crystal; space group; theory; result
cubic mercuric sulfate (HgSO4); F-43m, no. 216; DFT (PBE); unit cell volume (Z = 4) 615.7 Å³
Ba2CoWO6; Fm-3m; WC; cell volume (40 atoms) 520.3 Å³